r2SCAN with HSE06 band edges gives Ge vacancy in Mg2GeSe4 in Pnma (in the growth that favours it most) (remark: further charges may be stable) a defect formation energy at mid-gap of 2.13 eV.

r2SCAN with HSE06 band edges gives interstitial Cr in wurtzite AlN in P63mc (in the growth that favours it most) a defect formation energy at mid-gap of 6.43 eV.

r2SCAN with HSE06 band edges gives a substitutional potassium impurity at the rubidium site in H₅PdRb₃ in P4/mbm, no. 127 (lattice site 4h, frac. coords 0.18 0.68 0.5, host decomposition products as atomic reservoirs) a defect formation energy at mid-gap of -0.02 eV.

r2SCAN with HSE06 band edges predicts that S_{i} in RbCu2VS4 in Ama2 (growth conditions most conducive to defect formation) has a defect formation energy at mid-gap of 0.90 eV.

r2SCAN with HSE06 band edges gives Yb on Ag's site in Ag2ZnSiS4 in Pmn21 (in the growth that favours it most) (remark: further charges may be stable) a defect formation energy at mid-gap of 1.55 eV.

r2SCAN with HSE06 band edges gives Sr_{Ag} in AgNb3O8 in Ibam (in equilibrium with the host's decomposition products) (remark: further charges may be stable) a defect formation energy at mid-gap of 0.28 eV.

r2SCAN with HSE06 band edges predicts that As on Sb's site in marcasite-type RuSb2 in Pnnm (in the growth that favours it most) has a defect formation energy at mid-gap of 0.27 eV.

r2SCAN with HSE06 band edges gives N_{i} in Sr2(CN2)Cl2 in C2/m (growth conditions most conducive to defect formation) a defect formation energy at mid-gap of 4.18 eV.

r2SCAN with HSE06 band edges gives F on O's site in Lu4Zr3O12 in P1 (site 1a at 0.07 0.6 0.9, in the growth that favours it most) a defect formation energy at mid-gap of -0.98 eV.

r2SCAN with HSE06 band edges predicts that Mg on Cu's site in SrCuScS3 in Cmcm (in the growth that favours it most) has a defect formation energy at mid-gap of 0.81 eV.

r2SCAN+rVV10 with HSE06 band edges predicts that Se_{i} in InAsSe3 in Cmc2_1 (growth conditions most conducive to defect formation) has a defect formation energy at mid-gap of 1.19 eV.

r2SCAN+rVV10 with HSE06 band edges gives Se on Cd's site in CdZn3Se4 in P-4m2 (in the growth that favours it most) a defect formation energy at mid-gap of 1.40 eV.

r2SCAN with HSE06 band edges gives K_{i} in KTP-type KSnO(PO4) (growth conditions most conducive to defect formation) (remark: further charges may be stable) a defect formation energy at mid-gap of -0.22 eV.

r2SCAN+rVV10 with HSE06 band edges predicts that As_{i} in orpiment (As2S3) (growth conditions most conducive to defect formation) (remark: further charges may be stable; From another starting structure this defect rearranged the whole cell, so a lower form exists, its energies are upper limits, and its levels may be wrong) has a defect formation energy at mid-gap of 2.10 eV.

r2SCAN+rVV10 with HSE06 band edges predicts that interstitial H in alpha-SnS in Pnma (in the growth that favours it most) has a defect formation energy at mid-gap of 1.50 eV.

r2SCAN with HSE06 band edges gives V_{Sb} in CdSbS2Cl in Pnma (growth conditions most conducive to defect formation) (remark: further charges may be stable) a defect formation energy at mid-gap of 1.24 eV.